Calculated properties

PET-OMAD-S (machine-learned potential) predicts that SnGe5N8 [Pm] has a volume of the unit cell of 181.8 Å³, a number of formula units Z of 1 and a volume per atom of 12.99 Å³.
GGA-PBEsol gives PbSnZnCdAs4 [I-4] a volume of the unit cell (16 atoms) of 435.3 Å³.
GGA-PBE gives InCdGe [F-43m] a volume of the unit cell (Z = 4) of 312.8 Å³.
r2SCAN+U gives ZrCu28La3O48 [Fmm2] a volume of the unit cell of 3085 Å³, a number of atoms in the cell of 320 and a volume per atom of 9.640 Å³.
rSCAN predicts that Au [P6/mmm] has a volume of the unit cell of 19.13 Å³, a number of atoms in the cell of 1 and a volume per atom of 19.13 Å³.
r2SCAN meta-GGA gives InZrIr2 [Pmmm] a volume of the unit cell of 69.00 Å³ and a number of formula units Z of 1.
GGA-PBEsol gives TaAlCu4 [F-43m] a volume of the unit cell (24 atoms) of 312.6 Å³ and a volume per atom of 13.03 Å³.
EAM (force field) predicts that Pt2NiCu [P-1] has a volume of the unit cell of 101.5 Å³ and a number of atoms in the cell of 8.